## Ba4 Mn3 O12 Zr1 (R-3m, #166)
r2SCAN+U results
vibrational contribution to the free energy at 50 K: 61 meV per atom
vibrational contribution to the free energy at 100 K: 59 meV per atom
vibrational contribution to the free energy at 200 K: 49 meV per atom
vibrational contribution to the free energy at 298 K: 30 meV per atom
vibrational contribution to the free energy at 600 K: -63 meV per atom
vibrational contribution to the free energy at 1000 K: -242 meV per atom